[r²SCAN] MgAg3Au2 in Cmmm: plasma frequency = 7.63 eV, rms Fermi velocity = 12.1 ×10⁵ m/s, resistivity times mean free path = 10.5 ×10⁻¹⁶ Ω m², lowest plasma frequency = 7.32 eV, highest plasma frequency = 7.93 eV, resistivity times mean free path along best axis = 9.97 ×10⁻¹⁶ Ω m²
[r²SCAN] Co2 Mn1 S4 in P4122: plasma frequency = 1.65 eV, rms Fermi velocity = 2.29 ×10⁵ m/s, resistivity times mean free path = 45.2 ×10⁻¹⁶ Ω m², lowest plasma frequency = 1.63 eV, highest plasma frequency = 1.70 eV, resistivity times mean free path along best axis = 41.4 ×10⁻¹⁶ Ω m²
[r²SCAN] Ag1 Ga4 Zn3 in C2/m: plasma frequency = 8.07 eV, rms Fermi velocity = 12.0 ×10⁵ m/s, resistivity times mean free path = 9.63 ×10⁻¹⁶ Ω m², lowest plasma frequency = 5.89 eV, highest plasma frequency = 9.44 eV, resistivity times mean free path along best axis = 7.36 ×10⁻¹⁶ Ω m²
[r²SCAN] Co1 Mo1 Ni3 in Cm: plasma frequency = 3.04 eV, rms Fermi velocity = 2.25 ×10⁵ m/s, resistivity times mean free path = 13.4 ×10⁻¹⁶ Ω m², lowest plasma frequency = 2.74 eV, highest plasma frequency = 3.36 eV, resistivity times mean free path along best axis = 11.1 ×10⁻¹⁶ Ω m²